Simulation summary

Calculations on Ag3Al5 (Pmm2) with PET-MAD-S 1.6 (machine-learned potential) yield a lowest optical phonon at the zone centre (negative if imaginary) of 65.34 cm⁻¹. With PBEsol+DMFT, we obtain for VZn₃Ga₃ (R3̄m) a largest lasting moment of a d shell in the paramagnet of 0.174 μB, a largest instantaneous moment of a d shell of 1.962 μB and a mass enhancement of the quasiparticles of 1.149. Calculations on H in an interstitial position in CuAu-I ordered InGaAs₂ (P4̄m2) with HSE06 hybrid DFT yield a transition level above valence band (+1/0) of 0.70 eV and a transition level below conduction band (+1/0) of 0.00 eV. With r2SCAN meta-GGA, we obtain for Sr₂Au₇Sb (P4̄m2) a nearest neighbours (Au–Au) of 2.64 Å, a nearest neighbours (Au–Sb) of 2.86 Å and a nearest neighbours (Sr–Au) of 3.28 Å. With r2SCAN meta-GGA, we obtain for Mg₁₄ZrV (Amm2) a quadrupole coupling size (V) of 0.694 MHz and a highest NQR line (V) of 0.149 MHz. With DFT-LDA, we obtain for Zr₂N₂O (I4/mmm) (remark: doubtful: it includes the strain energy of another functional's geometry) a formation energy of -2.44 eV/atom. With r2SCAN meta-GGA, we obtain for CaLaInSn (Pmmm) a shear modulus of 29.2 GPa, a Young's modulus of 72.5 GPa, a Poisson ratio of 0.24, a density of 5.81 g/cm³, a hydrostatic bulk modulus of 46.3 GPa and a universal anisotropy index of 0.30. Calculations on YSe on ZnO(0001) with r2SCAN meta-GGA yield an interface energy of -2.75 J/m². Calculations on MgMnVF₆ (P4₂nm) with r2SCAN+U yield a rms displacement at 298 K (Mg, c) of 0.077 Å, a rms displacement at 298 K (Mg, perpendicular to c) of 0.087 Å, a rms displacement at 298 K (Mn, c) of 0.079 Å, a rms displacement at 298 K (Mn, perpendicular to c) of 0.091 Å, a rms displacement at 298 K (V, c) of 0.073 Å and a rms displacement at 298 K (V, perpendicular to c) of 0.079 Å. With r2SCAN meta-GGA, we obtain for MgZn₇O₈ (P3m1) a largest longitudinal e of 1.31 C/m², a largest longitudinal d of 12.4 pC/N, a largest shear d of 17.0 pC/N, a size of hydrostatic d of 0.4 pC/N, a largest longitudinal g of 119 mV m/N and a largest thickness coupling k2 of 9.1 %. Calculations on La₃RhGe (Pnma) with r2SCAN meta-GGA yield a formation energy of -0.74 eV/atom. Calculations on Zn₃In₂S₆ (R3) with r2SCAN+rVV10 yield a bulk modulus of 53 GPa. With r2SCAN+rVV10, we obtain for Rb3NaCu2Cl8 (C2/m) an energy above hull of 74 meV/atom, a cohesive energy of 3.20 eV/atom and a density of 2.93 g/cm³. With DFT (PBEsol), we obtain for TaCo₆Cu (P4/mmm) (under uniaxial strain of +2% in the [001] direction) a mean transverse strain of -0.721 %. With r2SCAN meta-GGA, we obtain for barium titanium trisulfide (BaTiS₃) (Pnma) an electron density of states mass of 0.57 m_e, an effective density of conduction states at 300 K of 1.1e+19 per cm³, a distance to the next conduction band of 0.00 eV, a hole mass of 1.1 m_e, a hole density of states mass of 3.1 m_e and an effective density of valence states at 300 K of 1.4e+20 per cm³. Calculations on electrons in HfPtSi (Pnma) with r2SCAN + spin-orbit coupling (remark: The undoped crystal's own electrons and holes change the coefficient by 10 μV/K or more up to 10²⁰ per cm³ at 300 K, up to 10²⁰ at 600 K and up to 10²¹ at 900 K, and the second set's often at heavier doping and lower temperature too. Those values hang on the overlap, and on giving electrons and holes the same relaxation time. HSE06 gives these bands no gap) yield a Seebeck coefficient at 900 K (doping 1e+18 per cm³) of -19 μV/K, a Seebeck coefficient at 900 K (doping 1e+19 per cm³) of -20 μV/K, a Seebeck coefficient at 900 K (doping 1e+20 per cm³) of -30 μV/K and a Seebeck coefficient at 900 K (doping 1e+21 per cm³) of -73 μV/K. With DFT-LDA, we obtain for Ni incorporated on the Co sublattice in YbCo₂ (Fd3̄m) (site fraction 1/16) (remark: doubtful: it includes the strain energy of another functional's geometry) a substitution energy of -0.46 eV. With r2SCAN meta-GGA, we obtain for the Ga 2p photoelectron line of GaAl₃N₄ (Cm) (reference: gallium, in space group 64) a binding energy from the valence band top of 1115.26 eV, a binding energy shift of -1.14 eV, an initial state part of the shift of -2.75 eV and a screening part of the shift of 1.61 eV. With r2SCAN meta-GGA, we obtain for NiRhPtSn (F4̄3m) a theoretical band gap of 0.00 eV. With r2SCAN+rVV10, we obtain for Ba4SnSb4 (P42/nmc) (at 300 K) a median free path (heat carriers) of 25 nm, a median speed (heat carriers) of 1.5 km/s and a median lifetime (heat carriers) of 15 ps. With DFT (PBEsol), we obtain for TiMnRu2 (P4/mmm) (remark: without LO-TO splitting) a highest zone-center phonon frequency of 280 cm-1. Calculations on Fe₃CoCuAl₅ (Pm) (double counting: fixed, bands: r2scan, kelvin: 600) with r2SCAN+DMFT at 600 K with a fixed double counting, paramagnetic yield a paramagnet's gap by DMFT of 0.0 eV, a paramagnet's largest lasting local moment along one axis by DMFT of 0.64 μB and a largest instantaneous local moment along one axis by DMFT of 1.74 μB. With r2SCAN+rVV10, we obtain for MnPd5Si (P4/mmm) (remark: the magnetic order is undecided) a net magnetic moment of 0.00 μB/atom. With r2SCAN meta-GGA, we obtain for the (101̄1) surface of NiCu (P6₃/mmc) (half a layer of Cu termination above Ni) a work function of 4.76 eV.